Task: estimate the r2SCAN result for Al3Co8Cr4Ge in R-3m.
Answer: free-carrier plasma frequency 2.14 eV, rms electron group velocity at EF 2.14 ×10⁵ m/s, interconnect figure of merit ρλ 24.0 ×10⁻¹⁶ Ω m², min. plasma freq. 2.07 eV, maximum plasma energy ħω_p 2.18 eV and resistivity–mean free path product along the best axis 23.3 ×10⁻¹⁶ Ω m²

Q: What does r2SCAN give for AlPd8Ni2 in C2/m?
A: The free-carrier plasma frequency is 3.98 eV, the rms electron group velocity at EF is 3.32 ×10⁵ m/s, the interconnect figure of merit ρλ is 13.9 ×10⁻¹⁶ Ω m², the min. plasma freq. is 3.75 eV, the maximum plasma energy ħω_p is 4.28 eV and the resistivity–mean free path product along the best axis is 13.6 ×10⁻¹⁶ Ω m².

Task: estimate the r2SCAN result for Nb2FeSe4 in C2/m.
Answer: free-carrier plasma frequency 1.47 eV, rms electron group velocity at EF 2.35 ×10⁵ m/s, interconnect figure of merit ρλ 58.0 ×10⁻¹⁶ Ω m², min. plasma freq. 0.95 eV, maximum plasma energy ħω_p 1.88 eV and resistivity–mean free path product along the best axis 38.4 ×10⁻¹⁶ Ω m²

Q: What does r2SCAN give for Co3Ti2Si2 in R3m?
A: The free-carrier plasma frequency is 1.61 eV, the rms electron group velocity at EF is 1.54 ×10⁵ m/s, the interconnect figure of merit ρλ is 31.0 ×10⁻¹⁶ Ω m², the min. plasma freq. is 1.60 eV, the maximum plasma energy ħω_p is 1.64 eV and the resistivity–mean free path product along the best axis is 30.7 ×10⁻¹⁶ Ω m².